When monoclinic K4AgAuSb2 [C2/m, no. 12] is calculated with GGA-PBE, the unit-cell volume is 560.2 Å³ and the number of formula units Z is 2.
When orthorhombic Hf4ZrNbC2N4 [Amm2, no. 38] is calculated with PET-OMAD-S (machine-learned potential), the unit-cell volume is 277.7 Å³ and the number of formula units Z is 2.
When orthorhombic Ca2AlGa7 [C222, no. 21] is calculated with GGA-PBEsol, the unit-cell volume is 391.6 Å³ and the number of formula units Z is 2.
When SrRu2Sb2 [I4/mmm] is calculated with GGA-PBEsol, the unit-cell volume (10 atoms) is 220.9 Å³.
We ran GGA-PBEsol on Sr4Se3Te [I4/mmm] and found that its unit-cell volume is 502.2 Å³ and its number of formula units Z is 2.
When rhombohedral Ca4ZnPb2 [R-3m, no. 166] is calculated with GGA-PBEsol, the unit-cell volume (hexagonal axes, Z = 3) is 639.0 Å³.
We ran HSE06+D3(BJ) on triclinic C3H5NTe2 [P-1, no. 2] and found that its unit-cell volume is 317.9 Å³ and its number of atoms in the cell is 22.
We ran HSE06 on scheelite-type barium tungstate and found that its unit-cell volume (Z = 4) is 407.4 Å³.
When tetragonal Fe4Rh4Pt5 [I4/m, no. 87] is calculated with r²SCAN, the unit-cell volume (26 atoms) is 367.6 Å³ and the volume per atom is 14.14 Å³.
When Ba2Sr3CaO6 [C2] is calculated with r²SCAN, the unit-cell volume (24 atoms) is 432.7 Å³.
We ran r²SCAN on triclinic GdCu6AlSb6F42 [P-1, no. 2] and found that its unit-cell volume (Z = 1) is 796.9 Å³ and its volume per atom is 14.23 Å³.
When orthorhombic Mg2Cd3S3Se2 [Imm2, no. 44] is calculated with GGA-PBEsol, the unit-cell volume (20 atoms) is 503.4 Å³.